First-principles data

r2SCAN+rVV10 predicts that CaMo6Te6 in P-6 has a calcium 3d density of states at the Fermi energy per eV per calcium atom of 0.11, a molybdenum 4d density of states at the Fermi energy per eV per molybdenum atom of 0.23, a tellurium 5s density of states at the Fermi energy per eV per tellurium atom of 0.002 and a tellurium 5p density of states at the Fermi energy per eV per tellurium atom of 0.049. r²SCAN predicts that SrRuN3 in P2/m has a strontium 4d density of states at the Fermi energy per eV per strontium atom of 0.12, a ruthenium 4d density of states at the Fermi energy per eV per ruthenium atom of 0.74 and a nitrogen 2p density of states at the Fermi energy per eV per nitrogen atom of 0.24. r2SCAN+rVV10 predicts that Ba2PbPaS6 in P2_1/c has a barium 5d density of states at the Fermi energy per eV per barium atom of 0.066, a lead 6s density of states at the Fermi energy per eV per lead atom of 0.79, a lead 6p density of states at the Fermi energy per eV per lead atom of 0.013, a protactinium 6d density of states at the Fermi energy per eV per protactinium atom of 0.14, a protactinium 5f density of states at the Fermi energy per eV per protactinium atom of 0.68 and a sulfur 3p density of states at the Fermi energy per eV per sulfur atom of 0.37. r²SCAN gives ScHf2NiIr2Al3 in Amm2 a scandium 3d density of states at the Fermi energy per eV per scandium atom of 0.54, a hafnium 5d density of states at the Fermi energy per eV per hafnium atom of 0.54, a nickel 3d density of states at the Fermi energy per eV per nickel atom of 0.38, an iridium 5d density of states at the Fermi energy per eV per iridium atom of 0.41 and an aluminum 3p density of states at the Fermi energy per eV per aluminum atom of 0.39. r²SCAN predicts that MgTi2Pt2CuZn2 in P-4m2 has a titanium 3d density of states at the Fermi energy per eV per titanium atom of 1.48, a platinum 5d density of states at the Fermi energy per eV per platinum atom of 0.14, a copper 3d density of states at the Fermi energy per eV per copper atom of 0.28 and a zinc 3d density of states at the Fermi energy per eV per zinc atom of 0.009. r2SCAN+rVV10 gives Sn6P2Se3S in C2/m a tin 5s density of states at the Fermi energy per eV per tin atom of 0.18, a tin 5p density of states at the Fermi energy per eV per tin atom of 0.18, a phosphorus 3p density of states at the Fermi energy per eV per phosphorus atom of 0.40, a selenium 4p density of states at the Fermi energy per eV per selenium atom of 0.32 and a sulfur 3p density of states at the Fermi energy per eV per sulfur atom of 0.17. r2SCAN+rVV10 predicts that Rb4Y3PaSe8 in R-3m has an yttrium 4d density of states at the Fermi energy per eV per yttrium atom of 0.73, a protactinium 6d density of states at the Fermi energy per eV per protactinium atom of 0.84, a protactinium 5f density of states at the Fermi energy per eV per protactinium atom of 2.42 and a selenium 4p density of states at the Fermi energy per eV per selenium atom of 0.046. r²SCAN predicts that Ni8SiAs2 in C2/m has a nickel 3d density of states at the Fermi energy per eV per nickel atom of 0.58, a silicon 3p density of states at the Fermi energy per eV per silicon atom of 0.25, an arsenic 4s density of states at the Fermi energy per eV per arsenic atom of 0.035 and an arsenic 4p density of states at the Fermi energy per eV per arsenic atom of 0.32. r²SCAN gives YMgB4 in Pbam an yttrium 4d density of states at the Fermi energy per eV per yttrium atom of 0.26 and a boron 2p density of states at the Fermi energy per eV per boron atom of 0.11. r²SCAN gives LaYIn4 in F-43m a lanthanum 5d density of states at the Fermi energy per eV per lanthanum atom of 0.82, a lanthanum 4f density of states at the Fermi energy per eV per lanthanum atom of 0.052, an yttrium 4d density of states at the Fermi energy per eV per yttrium atom of 0.73, an indium 5s density of states at the Fermi energy per eV per indium atom of 0.024 and an indium 5p density of states at the Fermi energy per eV per indium atom of 0.21. r²SCAN predicts that NbW8 in I4/mmm has a niobium 4d density of states at the Fermi energy per eV per niobium atom of 0.31 and a tungsten 5d density of states at the Fermi energy per eV per tungsten atom of 0.28. r²SCAN gives Ti3Rh5 in Cmmm a titanium 3d density of states at the Fermi energy per eV per titanium atom of 0.36 and a rhodium 4d density of states at the Fermi energy per eV per rhodium atom of 0.48. r2SCAN+rVV10 predicts that Y8Ge3SbTe4 in R-3m has an yttrium 4d density of states at the Fermi energy per eV per yttrium atom of 0.26, a germanium 4s density of states at the Fermi energy per eV per germanium atom of 0.001, a germanium 4p density of states at the Fermi energy per eV per germanium atom of 0.063, an antimony 5s density of states at the Fermi energy per eV per antimony atom of 0.001, an antimony 5p density of states at the Fermi energy per eV per antimony atom of 0.046 and a tellurium 5s density of states at the Fermi energy per eV per tellurium atom of 0.001. r²SCAN gives Zr5Co4Pt in P4/mmm a zirconium 4d density of states at the Fermi energy per eV per zirconium atom of 0.95, a cobalt 3d density of states at the Fermi energy per eV per cobalt atom of 0.27 and a platinum 5d density of states at the Fermi energy per eV per platinum atom of 0.42. r2SCAN+rVV10 predicts that SrSn2Bi in P4/mmm has a strontium 4d density of states at the Fermi energy per eV per strontium atom of 0.37, a tin 5s density of states at the Fermi energy per eV per tin atom of 0.070, a tin 5p density of states at the Fermi energy per eV per tin atom of 0.72, a bismuth 6s density of states at the Fermi energy per eV per bismuth atom of 0.072 and a bismuth 6p density of states at the Fermi energy per eV per bismuth atom of 0.41. r2SCAN+rVV10 predicts that RuSnSb6 in C2/m has a ruthenium 4d density of states at the Fermi energy per eV per ruthenium atom of 0.50, a tin 5s density of states at the Fermi energy per eV per tin atom of 0.15, a tin 5p density of states at the Fermi energy per eV per tin atom of 0.063, an antimony 5s density of states at the Fermi energy per eV per antimony atom of 0.039 and an antimony 5p density of states at the Fermi energy per eV per antimony atom of 0.23. r²SCAN gives Sc3ZnAl3Si2 in P-62m a scandium 3d density of states at the Fermi energy per eV per scandium atom of 0.94, a zinc 3d density of states at the Fermi energy per eV per zinc atom of 0.024, an aluminum 3p density of states at the Fermi energy per eV per aluminum atom of 0.24 and a silicon 3p density of states at the Fermi energy per eV per silicon atom of 0.22. r2SCAN+rVV10 predicts that BaSr3Ni in I4mm has a barium 5d density of states at the Fermi energy per eV per barium atom of 0.77, a strontium 4d density of states at the Fermi energy per eV per strontium atom of 0.52 and a nickel 3d density of states at the Fermi energy per eV per nickel atom of 0.14. r2SCAN+rVV10 gives Sr2Ag4Sb3As in P-4m2 a strontium 4d density of states at the Fermi energy per eV per strontium atom of 0.18, a silver 4d density of states at the Fermi energy per eV per silver atom of 0.091, an antimony 5s density of states at the Fermi energy per eV per antimony atom of 0.023, an antimony 5p density of states at the Fermi energy per eV per antimony atom of 0.50, an arsenic 4s density of states at the Fermi energy per eV per arsenic atom of 0.047 and an arsenic 4p density of states at the Fermi energy per eV per arsenic atom of 0.51. r2SCAN+rVV10 predicts that La4Au3Sb8 in P-4m2 has a lanthanum 5d density of states at the Fermi energy per eV per lanthanum atom of 0.21, a lanthanum 4f density of states at the Fermi energy per eV per lanthanum atom of 0.084, a gold 5d density of states at the Fermi energy per eV per gold atom of 0.076, an antimony 5s density of states at the Fermi energy per eV per antimony atom of 0.023 and an antimony 5p density of states at the Fermi energy per eV per antimony atom of 0.34. r²SCAN gives BaLaNi4Si2 in P-6m2 a barium 5d density of states at the Fermi energy per eV per barium atom of 0.59, a lanthanum 5d density of states at the Fermi energy per eV per lanthanum atom of 0.72, a lanthanum 4f density of states at the Fermi energy per eV per lanthanum atom of 0.064, a nickel 3d density of states at the Fermi energy per eV per nickel atom of 0.57 and a silicon 3p density of states at the Fermi energy per eV per silicon atom of 0.42. r²SCAN gives MnAu3Zn4 in I4/mmm a manganese 3d density of states at the Fermi energy per eV per manganese atom of 0.31, a gold 5d density of states at the Fermi energy per eV per gold atom of 0.045 and a zinc 3d density of states at the Fermi energy per eV per zinc atom of 0.004. r²SCAN predicts that La2GaSi2 in C2/m has a lanthanum 5d density of states at the Fermi energy per eV per lanthanum atom of 0.39, a lanthanum 4f density of states at the Fermi energy per eV per lanthanum atom of 0.065, a gallium 4s density of states at the Fermi energy per eV per gallium atom of 0.043, a gallium 4p density of states at the Fermi energy per eV per gallium atom of 0.12 and a silicon 3p density of states at the Fermi energy per eV per silicon atom of 0.16. r²SCAN predicts that TiCu5Zn4 in P4/mmm has a titanium 3d density of states at the Fermi energy per eV per titanium atom of 1.22, a copper 3d density of states at the Fermi energy per eV per copper atom of 0.093 and a zinc 3d density of states at the Fermi energy per eV per zinc atom of 0.007. r2SCAN+rVV10 gives La6Bi3Te2Se in C2/m a lanthanum 5d density of states at the Fermi energy per eV per lanthanum atom of 0.64, a lanthanum 4f density of states at the Fermi energy per eV per lanthanum atom of 0.13, a bismuth 6s density of states at the Fermi energy per eV per bismuth atom of 0.002, a bismuth 6p density of states at the Fermi energy per eV per bismuth atom of 0.098, a tellurium 5s density of states at the Fermi energy per eV per tellurium atom of 0.005 and a tellurium 5p density of states at the Fermi energy per eV per tellurium atom of 0.057. r²SCAN gives Ca3MnP3 in Imm2 a calcium 3d density of states at the Fermi energy per eV per calcium atom of 0.11, a manganese 3d density of states at the Fermi energy per eV per manganese atom of 0.30 and a phosphorus 3p density of states at the Fermi energy per eV per phosphorus atom of 0.34. r²SCAN predicts that MgZrPtGa in F-43m has a zirconium 4d density of states at the Fermi energy per eV per zirconium atom of 0.56, a platinum 5d density of states at the Fermi energy per eV per platinum atom of 0.28, a gallium 4s density of states at the Fermi energy per eV per gallium atom of 0.050 and a gallium 4p density of states at the Fermi energy per eV per gallium atom of 0.33. r²SCAN predicts that Y2In3Si2 in C2/m has an yttrium 4d density of states at the Fermi energy per eV per yttrium atom of 0.41, an indium 5s density of states at the Fermi energy per eV per indium atom of 0.057, an indium 5p density of states at the Fermi energy per eV per indium atom of 0.16 and a silicon 3p density of states at the Fermi energy per eV per silicon atom of 0.14. r2SCAN+rVV10 predicts that La8PTe4S3 in R-3m has a lanthanum 5d density of states at the Fermi energy per eV per lanthanum atom of 0.51, a lanthanum 4f density of states at the Fermi energy per eV per lanthanum atom of 0.098, a phosphorus 3p density of states at the Fermi energy per eV per phosphorus atom of 0.044, a tellurium 5s density of states at the Fermi energy per eV per tellurium atom of 0.002, a tellurium 5p density of states at the Fermi energy per eV per tellurium atom of 0.051 and a sulfur 3p density of states at the Fermi energy per eV per sulfur atom of 0.030. r²SCAN predicts that NbCoGa5 in P4/mmm has a niobium 4d density of states at the Fermi energy per eV per niobium atom of 1.13, a cobalt 3d density of states at the Fermi energy per eV per cobalt atom of 0.46, a gallium 4s density of states at the Fermi energy per eV per gallium atom of 0.049 and a gallium 4p density of states at the Fermi energy per eV per gallium atom of 0.19. r²SCAN gives SmIr2B2 in Fddd a samarium 5d density of states at the Fermi energy per eV per samarium atom of 0.85, an iridium 5d density of states at the Fermi energy per eV per iridium atom of 0.29 and a boron 2p density of states at the Fermi energy per eV per boron atom of 0.18. r²SCAN gives VNi15Si4 in P4/mmm a vanadium 3d density of states at the Fermi energy per eV per vanadium atom of 0.84, a nickel 3d density of states at the Fermi energy per eV per nickel atom of 0.26 and a silicon 3p density of states at the Fermi energy per eV per silicon atom of 0.13.